DFT results

r2SCAN+rVV10 run on Cu3Au-type NbIr3(111) on tetragonal MgF2(101) finished: shortest interatomic distance across the interface = 2.15 Å, interface dipole barrier = 0.63 eV
r2SCAN+rVV10 run on tetragonal NbRu(110) on monoclinic SrAl4O7(001) finished: shortest interatomic distance across the interface = 2.06 Å, interface dipole barrier = 1.24 eV
r2SCAN+rVV10 run on face-centered cubic Al(111) on monoclinic PbTi3O7(001) finished: shortest interatomic distance across the interface = 1.73 Å, interface dipole barrier = 0.50 eV
r2SCAN+rVV10 run on tetragonal Fe2B(001) on rhombohedral RhF3(01-12) finished: shortest interatomic distance across the interface = 1.96 Å, interface dipole barrier = -2.56 eV
r2SCAN+rVV10 run on cubic Ir(111) on hexagonal BeO(0001)A finished: shortest interatomic distance across the interface = 2.43 Å, interface dipole barrier = 2.06 eV
r2SCAN+rVV10 run on cubic TiN(100) on hexagonal BaAgSb(10-10) finished: shortest interatomic distance across the interface = 2.33 Å, interface dipole barrier = -0.392 eV
r2SCAN+rVV10 run on I41md TaP(001) on Pm-3m LaCd(110) finished: shortest interatomic distance across the interface = 2.94 Å
r2SCAN+rVV10 run on CuAu-I-type MnPt(110) on cubic GaAs(110), lattice match 2 finished: shortest interatomic distance across the interface = 2.54 Å, interface dipole barrier = 0.125 eV
r2SCAN+rVV10 run on face-centered cubic Au(110) on orthorhombic As2SO6(001) finished: shortest interatomic distance across the interface = 2.44 Å, interface dipole barrier = 0.618 eV
r2SCAN+rVV10 run on trigonal SiO2(10-10) on orthorhombic LaFeO3(110) finished: shortest interatomic distance across the interface = 1.64 Å
r2SCAN+rVV10 run on cubic Ca(100) on rhombohedral CaGa2As2(10-14) finished: shortest interatomic distance across the interface = 2.95 Å, interface dipole barrier = -0.580 eV
r2SCAN+rVV10 run on cubic ScAl3(100) on monoclinic Cu2SiSe3(010) finished: shortest interatomic distance across the interface = 2.37 Å, interface dipole barrier = -1.14 eV
r2SCAN+rVV10 run on cubic LuPd(110) on zircon-type CaCrO4(110) finished: shortest interatomic distance across the interface = 2.02 Å, interface dipole barrier = -1.79 eV
r2SCAN+rVV10 run on I4/m Ta4N5(001) on Fd-3m Lu2Ti2O7(100) finished: shortest interatomic distance across the interface = 1.91 Å, interface dipole barrier = -3.11 eV
r2SCAN+rVV10 run on rhombohedral IrF3(10-14) on rhombohedral BaGeF6(01-12) finished: shortest interatomic distance across the interface = 2.07 Å
r2SCAN+rVV10 run on cubic LaZn(100) on cubic SrO(100) finished: shortest interatomic distance across the interface = 2.11 Å, interface dipole barrier = 2.71 eV
r2SCAN+rVV10 run on cubic HfN(100) on zinc-blende BN(100) finished: shortest interatomic distance across the interface = 2.04 Å, interface dipole barrier = -4.32 eV
r2SCAN+rVV10 run on C2/m Ni3Sn4(001) on Fm-3m SnF3(100) finished: shortest interatomic distance across the interface = 2.10 Å, interface dipole barrier = -0.263 eV
r2SCAN+rVV10 run on P6/mmm SrAg5(10-10) on P21/c ZrO2(110) finished: shortest interatomic distance across the interface = 2.34 Å, interface dipole barrier = 0.39 eV
r2SCAN+rVV10 run on cubic PdCu3(110) on cubic PbSe(110) finished: shortest interatomic distance across the interface = 2.41 Å
r2SCAN+rVV10 run on body-centered cubic Mo(110) on cubic ZrO2(111) finished: shortest interatomic distance across the interface = 2.10 Å, interface dipole barrier = 0.559 eV
r2SCAN+rVV10 run on Fm-3m PbS(110) on Pn-3m Cu2O(110) finished: shortest interatomic distance across the interface = 2.12 Å
r2SCAN+rVV10 run on Pnma NiGe(101) on Pnma SnSe(100) finished: shortest interatomic distance across the interface = 2.45 Å, interface dipole barrier = 0.64 eV
r2SCAN+rVV10 run on Fm-3m Th(100) on P4/nmm BaHI(001) finished: shortest interatomic distance across the interface = 3.26 Å, interface dipole barrier = 0.47 eV